Computed values

compound	space group	functional	remark	result
antiperovskite Mn3ZnN	-	r²SCAN	the magnetic order is undecided	magnetisation μ_0M 0.00 T; magnitude of the spin polarisation P at the Fermi energy 0.00 %; energy of the lowest non-ferromagnetic order relative to the ferromagnetic state -1 meV per magnetic atom
cubic Y-Cu-Bi compound Y12Cu6Bi	Im-3, #204	r²SCAN	-	magnetisation μ_0M 0.028 T; spin polarisation at the Fermi level 27 %
hexagonal Co-Ni compound CoNi7	P-6m2, #187	r²SCAN	-	magnetisation μ_0M 0.98 T; spin polarisation at the Fermi level -81 %
tetragonal Y4Sn2N (yttrium tin nitride)	I4/mmm, #139	r²SCAN	-	magnetisation μ_0M 0.039 T; spin polarisation at the Fermi level 49 %
trigonal Rb3NiPu2O9 (rubidium nickel plutonium oxide)	P-3m1, #164	r2SCAN+U	-	magnetisation μ_0M 0.27 T
tetragonal Sc-Bi compound Sc2Bi	I4/mmm, #139	r²SCAN	-	magnetisation μ_0M 0.26 T; spin polarisation at the Fermi level 44 %
Cu3SiO4	I-42m	r²SCAN	-	magnetisation μ_0M 0.13 T; spin polarisation at the Fermi level -100 %
orthorhombic V-Mn-Al compound V3Mn2Al3	Immm, #71	r²SCAN	-	magnetisation μ_0M 0.42 T; spin polarisation at the Fermi level 5 %
tetragonal Ca-In compound Ca9In4	I4/m, #87	r²SCAN	-	magnetisation μ_0M 0.017 T; spin polarisation at the Fermi level 11 %
orthorhombic Ni-Rh-Ga compound NiRh3Ga	Cmcm, #63	r²SCAN	-	magnetisation μ_0M 0.22 T; spin polarisation at the Fermi level 2 %
rhombohedral CsCuRu2O8 (cesium copper ruthenium oxide)	R-3, #148	r2SCAN+U	-	magnetisation μ_0M 0.11 T; spin polarisation at the Fermi level 100 %
CrFe6B2	Immm	r²SCAN	-	magnetisation μ_0M 1.37 T; spin polarisation at the Fermi level -24 %
monoclinic Sr2NpMoO6 (strontium neptunium molybdenum oxide)	P21/c, #14	r2SCAN+U	-	magnetisation μ_0M 0.41 T
Np2AsSe	P4/mmm	r²SCAN	-	magnetisation μ_0M 0.93 T; spin polarisation at the Fermi level 51 %
monoclinic La8Ru2C (lanthanum ruthenium carbide)	C2/m, #12	r²SCAN	-	magnetisation μ_0M 0.009 T; spin polarisation at the Fermi level -22 %
rhombohedral Sr3MgIrO6 (strontium magnesium iridium oxide)	R-3c, #167	r²SCAN	-	magnetisation μ_0M 0.078 T
tetragonal Ca-La-Cu compound CaLaCu	I4mm, #107	r2SCAN+rVV10	-	magnetisation μ_0M 0.065 T; spin polarisation at the Fermi level 2 %
tetragonal Ni-Rh-Pd compound Ni6RhPd	P4/mmm, #123	r²SCAN	-	magnetisation μ_0M 0.77 T; spin polarisation at the Fermi level -75 %
hexagonal Ba3YbRu2O9 (barium ytterbium ruthenium oxide)	P63/mmc, #194	r²SCAN	-	magnetisation μ_0M 0.054 T; spin polarisation at the Fermi level -96 %
fergusonite YbNbO4	-	r²SCAN	-	magnetisation μ_0M 0.16 T
rhombohedral Ca4MnTa3N8 (calcium manganese tantalum nitride)	R-3m, #166	r²SCAN	-	magnetisation μ_0M 0.28 T; spin polarisation at the Fermi level 41 %
rhombohedral MnNpBr6 (manganese neptunium bromide)	R-3, #148	r2SCAN+U	-	magnetisation μ_0M 0.37 T
tetragonal Nb-Co-Pt compound NbCo2Pt	P4/mmm, #123	r²SCAN	-	magnetisation μ_0M 0.21 T; spin polarisation at the Fermi level -54 %
C20H18F4N2NiO6	P-1	r2SCAN+rVV10	-	magnetisation μ_0M 0.047 T
orthorhombic La-Mg-Ga compound La2MgGa3	Fmmm, #69	r²SCAN	-	magnetisation μ_0M 0.024 T; spin polarisation at the Fermi level 11 %
RbFeCrF6	C2	r2SCAN+U	-	magnetisation μ_0M 0.54 T
triclinic KPuSn2F8 (potassium plutonium tin fluoride)	P-1, #2	r²SCAN	-	magnetisation μ_0M 0.27 T
tetragonal Mn2Co5SiB2	P4/mbm, #127	r²SCAN	-	magnetisation μ_0M 1.14 T; spin polarisation at the Fermi level 26 %
Sr4CaYCu4Co2O14	C2/m	r2SCAN+U	-	magnetisation μ_0M 0.25 T; spin polarisation at the Fermi level 65 %
RbPb2PuCl8	P-1	r2SCAN+U	-	magnetisation μ_0M 0.14 T
monoclinic Na2LiCeBr6 (sodium lithium cerium bromide)	P21/c, #14	r2SCAN+U	-	magnetisation μ_0M 0.040 T
monoclinic Cu3OF5	P21, #4	r²SCAN	-	magnetisation μ_0M 0.24 T; spin polarisation at the Fermi level -81 %